Calculations on Ba₂ZnSi₂O₇ [C2/c, #15] with r2SCAN+rVV10 yield a unit cell volume (48 atoms) of 704.6 Å³.
With DFT (PBEsol), we obtain for Co₄Ni [Immm, #71] a unit cell volume (10 atoms) of 104.1 Å³ and a volume per atom of 10.41 Å³.
Calculations on Mg₃ZnSe₄ [R-3m, #166] with PET-MAD-S 1.6 (machine-learned potential) yield a unit cell volume (hexagonal axes) of 483.1 Å³ and a number of atoms in the cell of 24.
Calculations on h-BN [P6₃/mmc, #194] with rev-vdW-DF2 yield a unit cell volume of 35.71 Å³, a number of formula units Z of 2 and a volume per atom of 8.928 Å³.
Calculations on Fr₂NiH₂F₂ [Fmmm, #69] with DFT (PBEsol) yield a unit cell volume (28 atoms) of 652.2 Å³.
With BEEF-vdW, we obtain for TaCr₂ [Fd-3m, #227] a unit cell volume (Z = 8) of 333.3 Å³ and a volume per atom of 13.89 Å³.
With r2SCAN+D3(BJ), we obtain for Ge₃SSe₅ [P3m1, #156] a unit cell volume of 201.1 Å³ and a number of atoms in the cell of 9.
Calculations on InGaAlAs₃ [P3m1, #156] with DFT (PBE) yield a unit cell volume (Z = 2) of 307.2 Å³.
Calculations on B2 NiAl [Pm-3m, #221] with PET-OMat-S (machine-learned potential) yield a unit cell volume of 24.03 Å³ and a number of atoms in the cell of 2.
With r2SCAN+rVV10, we obtain for NH₃OF₄ [R3m, #160] a unit cell volume (hexagonal axes, Z = 3) of 332.9 Å³.
With MS2, we obtain for CaAl2Si2-type BaCd₂As₂ [P-3m1, #164] a unit cell volume of 135.7 Å³ and a number of formula units Z of 1.
Calculations on Ca3SiN3H [C2/c] with r2SCAN meta-GGA yield a unit cell volume of 887.7 Å³ and a number of formula units Z of 8.
Calculations on NaNdFeWO₆ [P2₁, #4] with r2SCAN+U yield a unit cell volume of 242.2 Å³ and a number of formula units Z of 2.
With r2SCAN meta-GGA, we obtain for Ho8NiCu8Pb7 [Fmm2] a unit cell volume of 2061 Å³ and a number of formula units Z of 4.
With MACE-MPA-0 (machine-learned potential), we obtain for NaScO₂ [I4₁/amd, #141] a unit cell volume (16 atoms) of 187.4 Å³ and a volume per atom of 11.71 Å³.
With r2SCAN meta-GGA, we obtain for BaScCuTe3 [Cmcm] a unit cell volume of 711.2 Å³, a number of formula units Z of 4 and a volume per atom of 29.63 Å³.
Calculations on BiS [Pnma, #62] with r2SCAN+rVV10 yield a unit cell volume of 440.3 Å³ and a number of formula units Z of 8.
With DFT (PBEsol), we obtain for Ga2AlInP4 [Cm] a unit cell volume (16 atoms) of 346.0 Å³.
Calculations on ThMgCu₄ [F-43m, #216] with r2SCAN meta-GGA yield a unit cell volume (Z = 4) of 387.4 Å³.
With r2SCAN meta-GGA, we obtain for CsMgBi [P2₁3, #198] a unit cell volume of 509.3 Å³ and a number of formula units Z of 4.
With DFT (PBEsol), we obtain for AuSn2Sb2 [C2/c] a unit cell volume of 502.0 Å³ and a number of atoms in the cell of 20.
Calculations on Cs₂Tl₈Al₁₀HfGe₉O₄₀ [P-4, #81] with HSE06 hybrid DFT yield a unit cell volume of 1343 Å³, a number of atoms in the cell of 70 and a volume per atom of 19.19 Å³.
With DFT (PBEsol), we obtain for InGaAsP [Pmn2₁, #31] a unit cell volume (8 atoms) of 191.8 Å³.
Calculations on Ta₂PtGe₂ [C2/m, #12] with HSE06 hybrid DFT yield a unit cell volume of 328.7 Å³ and a number of atoms in the cell of 20.